DFT results

| Compound | Space group | Functional | Remark | Result |
|---|---|---|---|---|
| CsCdAuS2 | Cmme | r²SCAN+rVV10 | - | total magnetic moment 0.00 μB/formula unit |
| Au5Co | Cmmm, no. 65 | PBEsol+SOC | not the ground state | total magnetic moment per formula unit 1.83 μB |
| NiMg7O8 | P4/mmm, no. 123 | HSE06 | - | total magnetic moment 0.00 μB per formula unit |
| 8H-ZnS | - | r2SCAN | - | total magnetic moment 0.00 μB/formula unit |
| Sn4MnNi3La2 | P-4m2, no. 115 | PBEsol | not the ground state | magnetic moment 3.24 μB per formula unit |
| cubic SrF2 | Fm-3m, no. 225 | r²SCAN0 | - | magnetic moment per formula unit 0.00 μB |
| PbSbF7 | P-1, no. 2 | r2SCAN | - | net moment per formula unit 0.00 μB |
| InCuBiSe4 | P63/mmc, no. 194 | r²SCAN+rVV10 | - | net moment m per formula unit 0.00 μB |
| Ti2Fe2Rh2SiAl | P-4m2, no. 115 | HSE03 | another spin order may be lower | net magnetic moment 1.00 μB per formula unit |
| Pd2SbAs2P | P21, no. 4 | r2SCAN | - | net moment per formula unit 0.00 μB |
| L12 PtFe3 | Pm-3m, no. 221 | PBEsol | - | total magnetic moment per formula unit 8.12 μB |
| Ca2AgRuO6 | R3 | r2SCAN | - | magnetic moment per formula unit 1.0 μB |